Simulation summary

compound, functional, remark, result
"R-3c GaF3(0001) covered by Fm-3m Cu(111), lattice match 3", r²SCAN+rVV10, this method failed a lab check: work of separation, work of separation 1.04 J/m2
I41/amd TaBO4(110) covered by C2/c Ta2O5(110), r²SCAN+rVV10, -, work of separation 0.62 J/m2; minimum distance across the interface d_min 2.12 angstrom; interface dipole Δ 0.37 eV
P63/mmc Ho(10-10) covered by Pnma Co2Si(100), r²SCAN+rVV10, -, work of separation 4.36 J/m2; minimum distance across the interface d_min 2.38 angstrom; contact potential difference 0.53 eV
Fm-3m ThGe(100) covered by P63/mmc Zn(0001), r²SCAN+rVV10, -, work of separation 1.45 J/m2; minimum distance across the interface d_min 2.46 angstrom; contact potential difference 0.489 eV
P-4m2 InGaP2(112) [zincblende (110)] covered by Fm-3m Al(110), r²SCAN+rVV10, this method failed a lab check: work of separation, work of separation 1.22 J/m2
Fd-3m Ge(100) covered by Cmcm Sr3Sn2O7(100), r²SCAN+rVV10, -, work of separation 0.97 J/m2; minimum distance across the interface d_min 2.01 angstrom; interface dipole Δ -3.59 eV
P42/mnm RuO2(110) covered by R-3m Bi3Se4(0001), r²SCAN+rVV10, -, work of separation 0.86 J/m2; minimum distance across the interface d_min 2.08 angstrom; contact potential difference -0.68 eV
Fm-3m NiO(100) covered by Fm-3m YSe(100), r²SCAN+rVV10, this method failed a lab check: work of separation, work of separation 1.73 J/m2
Fm-3m NaI(110) covered by P3121 BaZnO2(10-10), r²SCAN+rVV10, -, work of separation 0.72 J/m2; minimum distance across the interface d_min 2.23 angstrom; interface dipole Δ 0.05 eV
Re(0001) on top of B-terminated ZrB2(0001) (aluminium diboride type), r²SCAN+rVV10, -, work of separation 5.66 J/m2; W_adh (upper limit 2 × metal surface energy) 5.66 J/m2; contact angle θ 40 °; film–substrate separation 1.81 angstrom
P212121 BaGeO3(001) on I-42d CuGaTe2(110), r²SCAN+rVV10, -, work of separation 0.37 J/m2; minimum distance across the interface d_min 1.93 angstrom; interface dipole Δ -1.60 eV
"P42/mnm SnO2(100) covered by C2/c SrGa4O7(001), lattice match 2", r²SCAN+rVV10, -, work of separation 1.82 J/m2; minimum distance across the interface d_min 1.89 angstrom; interface dipole Δ -0.856 eV
Pca21 Bi2MoO6(100) covered by Pm-3n Nb3Sn(100), r²SCAN+rVV10, this method failed a lab check: work of separation, work of separation 2.76 J/m2
P63mc AlN(10-10) covered by Pnma GeSe(100), r²SCAN+rVV10, -, work of separation 0.979 J/m2; minimum distance across the interface d_min 1.98 angstrom; interface dipole Δ -0.285 eV
I4/mcm Co2B(101) on P213 RuSi(110), r²SCAN+rVV10, this method failed a lab check: work of separation, work of separation 4.56 J/m2
Sb(0001) on top of C-terminated WC(0001) (tungsten carbide type), r²SCAN+rVV10, -, work of separation 1.65 J/m2; W_adh (upper limit 2 × metal surface energy) 0.60 J/m2; contact angle θ 0 °; film–substrate separation 1.69 angstrom